RbLuS2 (space group P63/mmc, #194) was studied in MACE-MPA-0 (machine-learned potential), where its volume of the conventional unit cell (Z = 2) equals 212.9 Å³.

PtN2Se2 (space group C2/m, #12) was studied in r2SCAN+rVV10, where its volume of the conventional unit cell (Z = 2) equals 219.7 Å³.

Within r²SCAN, NaLi2Bi3 (space group P-3m1, #164) is found to have a volume of the conventional unit cell of 157.0 Å³ and a number of atoms in the cell of 6.

Within rev-vdW-DF2, SbNiO3 (space group P4mm, #99) is found to have a volume of the conventional unit cell of 56.27 Å³ and a number of formula units Z of 1.

Within rev-vdW-DF2, AlOCl (space group Pmmn, #59) is found to have a volume of the conventional unit cell (6 atoms) of 89.55 Å³ and a volume per atom of 14.93 Å³.

Within r²SCAN, Sc3In3Ga2N8 (space group P2/m, #10) is found to have a volume of the conventional unit cell of 182.2 Å³ and a number of atoms in the cell of 16.

Within r²SCAN, CsHf(OH)5 (space group P-1) is found to have a volume of the conventional unit cell (Z = 2) of 295.4 Å³ and a volume per atom of 12.31 Å³.

Within rMS-RPBEl, Ba4PoTe3 (space group Pm-3m) is found to have a volume of the conventional unit cell of 367.3 Å³, a number of formula units Z of 1 and a volume per atom of 45.91 Å³.